Calculated properties

When cubic antiperovskite lithium oxychloride is calculated with r2SCAN, the volume of the unit cell is 57.23 Å³ and the number of atoms in the cell is 5. When Na2BaSi2O6 [P21] is calculated with r2SCAN, the unit cell volume (22 atoms) is 309.3 Å³ and the volume per atom is 14.06 Å³. When intermetallic SmRh [Pm-3m] is calculated with r2SCAN, the cell volume V (Z = 1) is 42.04 Å³. When ordered MgSn0.5Ge0.5P2 [I-4] is calculated with r2SCAN+rVV10, the unit cell volume is 373.3 Å³ and the number of atoms in the cell is 16. We ran PET-MAD-S 1.6 (machine-learned potential) on Cd2As3I [C2/c] and found that its volume of the unit cell is 651.7 Å³ and its number of atoms in the cell is 24. When intermetallic Ba3HgIn [Cmcm] is calculated with r2SCAN+rVV10, the unit-cell volume is 839.8 Å³ and the number of atoms in the cell is 20. We ran PBEsol on rutile-type iridium oxide and found that its cell volume V is 63.65 Å³ and its number of formula units Z is 2. We ran PBEsol on intermetallic MgSc2In [P4/mmm] and found that its unit cell volume is 87.22 Å³ and its number of formula units Z is 1.